Simulation summary

ordered GeSe$_{1.5}$S$_{0.5}$ (#8), p-type transport by HSE06 with spin–orbit coupling => 600 K Seebeck coefficient when doped to 1e+18 carriers per cubic centimeter 710 μV K⁻¹, 600 K Seebeck coefficient when doped to 1e+19 carriers per cubic centimeter 512 μV K⁻¹, 600 K Seebeck coefficient when doped to 1e+20 carriers per cubic centimeter 320 μV K⁻¹, 600 K Seebeck coefficient when doped to 1e+21 carriers per cubic centimeter 150 μV K⁻¹
Mg$_{3}$HfTi$_{2}$N$_{6}$ (#12), p-type transport by r²SCAN with spin–orbit coupling (remark: The undoped crystal's own electrons and holes change the coefficient by 10 μV/K or more up to 10¹⁹ per cm³ at 900 K, and the second set's often at heavier doping and lower temperature too. Those values hang on the gap, and on giving electrons and holes the same relaxation time. r2SCAN usually makes a gap too narrow. HSE06 gives these bands a gap of 1.49 eV) => 600 K Seebeck coefficient when doped to 1e+18 carriers per cubic centimeter 621 μV K⁻¹, 600 K Seebeck coefficient when doped to 1e+19 carriers per cubic centimeter 426 μV K⁻¹, 600 K Seebeck coefficient when doped to 1e+20 carriers per cubic centimeter 242 μV K⁻¹, 600 K Seebeck coefficient when doped to 1e+21 carriers per cubic centimeter 118 μV K⁻¹
PbZrO$_{3}$ (#99), p-type transport by HSE06 with spin–orbit coupling => 600 K Seebeck coefficient when doped to 1e+18 carriers per cubic centimeter 588 μV K⁻¹, 600 K Seebeck coefficient when doped to 1e+19 carriers per cubic centimeter 391 μV K⁻¹, 600 K Seebeck coefficient when doped to 1e+20 carriers per cubic centimeter 202 μV K⁻¹, 600 K Seebeck coefficient when doped to 1e+21 carriers per cubic centimeter 69 μV K⁻¹
Sr$_{2}$PdZrO$_{6}$ (#14), conduction electrons by r²SCAN with spin–orbit coupling => 600 K Seebeck coefficient when doped to 1e+18 carriers per cubic centimeter -695 μV K⁻¹, 600 K Seebeck coefficient when doped to 1e+19 carriers per cubic centimeter -496 μV K⁻¹, 600 K Seebeck coefficient when doped to 1e+20 carriers per cubic centimeter -299 μV K⁻¹, 600 K Seebeck coefficient when doped to 1e+21 carriers per cubic centimeter -107 μV K⁻¹
C4H5LiO2 (C2/c), electrons by HSE06 with spin–orbit coupling (remark: The electrons are so heavy that they may hop rather than move in bands, which the calculation assumes) => 600 K Seebeck coefficient when doped to 1e+18 carriers per cubic centimeter -782 μV K⁻¹, 600 K Seebeck coefficient when doped to 1e+19 carriers per cubic centimeter -584 μV K⁻¹, 600 K Seebeck coefficient when doped to 1e+20 carriers per cubic centimeter -385 μV K⁻¹, 600 K Seebeck coefficient when doped to 1e+21 carriers per cubic centimeter -181 μV K⁻¹
NaClO$_{4}$·2H$_{2}$O (#2), conduction electrons by r²SCAN with spin–orbit coupling => 600 K Seebeck coefficient when doped to 1e+18 carriers per cubic centimeter -514 μV K⁻¹, 600 K Seebeck coefficient when doped to 1e+19 carriers per cubic centimeter -318 μV K⁻¹, 600 K Seebeck coefficient when doped to 1e+20 carriers per cubic centimeter -139 μV K⁻¹
Ca$_{3}$Si$_{9}$B$_{36}$C (#160), conduction electrons by r²SCAN with spin–orbit coupling => 600 K Seebeck coefficient when doped to 1e+18 carriers per cubic centimeter -562 μV K⁻¹, 600 K Seebeck coefficient when doped to 1e+19 carriers per cubic centimeter -365 μV K⁻¹, 600 K Seebeck coefficient when doped to 1e+20 carriers per cubic centimeter -175 μV K⁻¹, 600 K Seebeck coefficient when doped to 1e+21 carriers per cubic centimeter -57 μV K⁻¹
Y$_{3}$AlC$_{3}$ (#51), conduction electrons by HSE06 with spin–orbit coupling => 600 K Seebeck coefficient when doped to 1e+18 carriers per cubic centimeter -1 μV K⁻¹, 600 K Seebeck coefficient when doped to 1e+19 carriers per cubic centimeter -1 μV K⁻¹, 600 K Seebeck coefficient when doped to 1e+20 carriers per cubic centimeter -1 μV K⁻¹